Calculated properties

Within DFT (r2SCAN), strontium calcium ruthenium oxide (Sr₂CaRuO₆) (space group P2₁/c) is found to have a net moment of 0.20 μB per atom. VIr₂Pd intermetallic (space group Amm2) was studied in DFT (r2SCAN), where its net moment equals 0.03 μB per atom. RuCo₂Ag intermetallic (space group P3m1) was studied in DFT (LDA), where its net moment equals 0.71 μB per atom. Within DFT (r2SCAN), L10 CoPd is found to have a net moment of 1.19 μB per atom. As measured, CoPd (Fm-3m) has a saturation moment per atom of 1.16 μB (extrapolated to 0 K and infinite field, magnetic induction). cadmium manganese telluride (Cd₂MnTe₃) (space group P6₃mc) was studied in DFT (r2SCAN) (remark: not the ground state), where its net moment equals 0.83 μB per atom. Within DFT (r2SCAN), Mn₂₄Co₅ intermetallic (space group P1) is found to have a net moment of 0.00 μB per atom. uranium cobalt silicide (UCo₅Si₃) (space group P4/mmm) (under biaxial strain of +2.25% in the (001) plane, other dimensions fixed) was studied in HISS (remark: doubtful: a control may not isolate what it is meant to, or may not be quite as described), where its net moment equals 1.01 μB per atom. Within DFT (r2SCAN), TiRuO4 (space group P4/mmm) is found to have a net moment of 0.00 μB per atom. Within vdW-DF-cx, SbAs₃Se₆ (space group P1̄) is found to have a net moment of 0.00 μB per atom. Ti₃W intermetallic (space group P2₁/m) was studied in DFT (r2SCAN), where its net moment equals 0.00 μB per atom. Within r²SCAN+U, K₂PuCl₄F₂ (space group P1̄) is found to have a net moment of 0.44 μB per atom. VCrZn4 (space group F-43m) was studied in DFT (r2SCAN), where its net moment equals 0.14 μB per atom.